Computed values

| Compound | Space group | Case | Method | Remark | Result |
|---|---|---|---|---|---|
| monoclinic nickel gold telluride NiAuTe4 | P2/m, monoclinic | neutral H interstitial (H_i), periodic cell with 24 atoms | HSE | - | density of states within about 0.4 eV of the Fermi level 0.380 states/eV per atom |
| ZrW2MoSe5S3 | Pm | - | rSCAN | - | density of states within about 0.4 eV of the Fermi level 0.272 states/eV per atom |
| tetragonal hafnium titanium tantalum nitride Hf2TiTaN | P4/mmm, tetragonal | neutral Hf-on-Ta antisite (Hf_Ta), periodic cell with 30 atoms | GGA-PBEsol | - | density of states within about 0.4 eV of the Fermi level 0.771 states/eV per atom |
| monoclinic Fe2Co2Al7 intermetallic | C2/m, monoclinic | - | GGA-PBEsol | - | density of states within about 0.4 eV of the Fermi level 0.601 states/eV per atom; spin polarisation near the Fermi level -13.85 %; shear modulus (Hill average) 84.47 GPa; Young's modulus (Hill average) 212.1 GPa; largest spin moment on one atom 0.933 μB; Poisson's ratio (Hill average) 0.255 |
| tetragonal titanium copper germanide TiCu2Ge | P4/mmm, tetragonal | neutral Ti-site vacancy (V_Ti), periodic cell with 32 atoms | r²SCAN | - | density of states within about 0.4 eV of the Fermi level 0.564 states/eV per atom |
| InCrFBr2 | P4/mmm | - | BEEF-vdW | - | density of states within about 0.4 eV of the Fermi level 0.172 states/eV per atom; spin polarisation near the Fermi level 99.69 %; largest spin moment on one atom 3.700 μB |
| Pt2Si | P31m | Au substituting for Pt (11-fold site), 1 in 18 | GGA-PBEsol | - | density of states within about 0.4 eV of the Fermi level 0.141 states/eV per atom |
| cubic ordered Zr0.5Ti0.5Mn2 | F-43m, cubic | - | r²SCAN | doubtful | density of states within about 0.4 eV of the Fermi level 0.876 states/eV per atom; spin polarisation near the Fermi level 31.20 %; largest spin moment on one atom 1.816 μB |
| trigonal Ba6PtNi intermetallic | P-31c, trigonal | Pt-site Co (Co_Pt), substitution level 1/4 | SCAN+rVV10 | - | density of states within about 0.4 eV of the Fermi level 0.850 states/eV per atom |
| monoclinic strontium silver oxide Sr5AgO6 | C2/m, monoclinic | - | HSE | - | density of states within about 0.4 eV of the Fermi level 0.245 states/eV per atom |
| orthorhombic strontium palladium antimonide Sr3Pd4Sb4 | Immm, orthorhombic | neutral Sb-site vacancy (V_Sb) (5-fold site), periodic cell with 33 atoms | r²SCAN | - | density of states within about 0.4 eV of the Fermi level 0.466 states/eV per atom |
| tetragonal MgZrGa6 intermetallic | P4/mmm, tetragonal | neutral Zr-site vacancy (V_Zr), periodic cell with 32 atoms | HSE | - | density of states within about 0.4 eV of the Fermi level 0.329 states/eV per atom |